Computed values

According to PBEsol, ordered AlAs₀.₂₅P₀.₇₅ (P-4m2) has a crystal density of 2.719 g/cm3, an avg. NN distance rNN of 2.384 Å, an a-axis lattice constant of 3.906 Å, a lattice constant c of 11.04 Å and an average distance from the P site to its 4 nearest neighbors of 2.377 Å.
At the r2SCAN+rVV10 level, Bi2 Cu1 La1 (I4/mmm) shows a crystal density of 9.76 g/cm3, an energy relative to competing phases of 16 meV per atom, a cohesive energy of 4.01 eV/atom and a N(EF) of 0.27 per eV per atom.
According to PBE, Mn7 O12 (C2/m) has a crystal density of 4.58 g/cm3, an energy relative to competing phases of 3 meV per atom and a cohesive energy of 5.08 eV/atom.
At the r2SCAN+U+rVV10 level, Cl6 Ni1 Rb1 W1 (P-6m2) shows a crystal density of 3.54 g/cm3 and an energy relative to competing phases of 53 meV per atom.
According to r2SCAN, YBi2O4I (P4/mmm) has a crystal density of 7.83 g/cm3, an energy relative to competing phases of -58 meV per atom and a cohesive energy of 4.76 eV/atom.
According to r2SCAN, AgF3 (Fd-3m) has a crystal density of 3.25 g/cm3, an energy relative to competing phases of 39 meV per atom, a cohesive energy of 2.50 eV/atom and a N(EF) of 0.37 per eV per atom.
At the r2SCAN+rVV10 level, Br8 Ge2 Sn3 (P-3m1) shows a crystal density of 4.47 g/cm3, an energy relative to competing phases of 51 meV per atom and a cohesive energy of 2.99 eV/atom.
At the r2SCAN level, Hf3 Ir1 Os2 (P-3m1) shows a crystal density of 17.86 g/cm3, an energy relative to competing phases of 71 meV per atom, a cohesive energy of 7.87 eV/atom and a N(EF) of 0.48 per eV per atom.
At the r2SCAN level, Co1 Ga5 Gd3 (P-62m) shows a crystal density of 8.03 g/cm3, an energy relative to competing phases of 28 meV per atom, a cohesive energy of 4.07 eV/atom and a N(EF) of 0.43 per eV per atom.
At the r2SCAN+rVV10 level, Ca1 Pt1 Si1 (P2₁3) shows a crystal density of 6.91 g/cm3, an energy relative to competing phases of -30 meV per atom, a cohesive energy of 5.43 eV/atom and a N(EF) of 0.18 per eV per atom.
According to r2SCAN, Co1 Cu1 O5 Sr1 Y1 (P4mm) has a crystal density of 5.76 g/cm3, an energy relative to competing phases of 38 meV per atom and a cohesive energy of 5.48 eV/atom.
Experimentally, TiSe2 (P-3m1) has a density of 5.26 g/cm³ (hexagonal). According to PBEsol, 1T-titanium diselenide has a crystal density of 5.49 g/cm3 and a N(EF) of 0.33 per eV per atom.
According to r2SCAN, Hg1 Li3 (P6/mmm) has a crystal density of 5.18 g/cm3, an energy relative to competing phases of 118 meV per atom, a cohesive energy of 1.47 eV/atom and a N(EF) of 0.28 per eV per atom.
At the r2SCAN level, F5 Hf1 K1 (Cmcm) shows a crystal density of 4.33 g/cm3, an energy relative to competing phases of 25 meV per atom and a cohesive energy of 5.50 eV/atom.
At the r2SCAN+U level, Ba1 Fe4 Lu1 O7 (P1) shows a crystal density of 6.07 g/cm3 and an energy relative to competing phases of 27 meV per atom.
At the r2SCAN+rVV10 level, Ra2P2Se6 (P21/c) shows a crystal density of 5.55 g/cm3, an energy relative to competing phases of -69 meV per atom and a cohesive energy of 3.85 eV/atom.
According to r2SCAN, B5 Co1 Cr1 Ni3 (Amm2) has a crystal density of 7.14 g/cm3, an energy relative to competing phases of 26 meV per atom, a cohesive energy of 5.59 eV/atom and a N(EF) of 0.35 per eV per atom.
At the PBE level, CrTiO3 (R3c) shows a crystal density of 4.87 g/cm3, a cohesive energy of 6.18 eV/atom and a N(EF) of 0.19 per eV per atom.
Measurements on NaGaO2 (Pna21) find a density of 3.91 g/cm³ (β-NaFeO2 type). At the r2SCAN level, NaGaO2 (Pna21) shows a crystal density of 3.95 g/cm3, an energy relative to competing phases of -118 meV per atom and a cohesive energy of 4.46 eV/atom.
According to r2SCAN, Li3SbSe3 (R3c) has a crystal density of 3.91 g/cm3, an energy relative to competing phases of 13 meV per atom and a cohesive energy of 3.13 eV/atom.
At the r2SCAN level, Ga3 Yb1 (Pm-3m) shows a crystal density of 8.63 g/cm3, an energy relative to competing phases of 32 meV per atom, a cohesive energy of 3.12 eV/atom and a N(EF) of 0.37 per eV per atom.
According to r2SCAN+rVV10, F6 Mg1 Pb2 (P3m1) has a crystal density of 7.64 g/cm3, an energy relative to competing phases of 49 meV per atom and a cohesive energy of 4.46 eV/atom.
At the rev-vdW-DF2 level, Mo1 Se1 Te1 (P-6m2) shows a crystal density of 7.341 g/cm3, an avg. NN distance rNN of 2.639 Å, an a-axis lattice constant of 3.416 Å, a lattice constant c of 13.54 Å and an average distance from the Mo site to its 6 nearest neighbors of 2.639 Å.
According to r2SCAN, CsCaZrF7 (Cmcm) has a crystal density of 3.89 g/cm3, an energy relative to competing phases of -4 meV per atom and a cohesive energy of 5.43 eV/atom.